First-principles data

Crystal & Space group & Method & Average volume per atom [Å3/atom] \\
\hline
ZrNiGa intermetallic & P-62m, No. 189 & r2SCAN meta-GGA & 15.5 \\
Ta₄Ru₃ intermetallic & P6/mmm, No. 191 & DFT (PBEsol) & 16.0 \\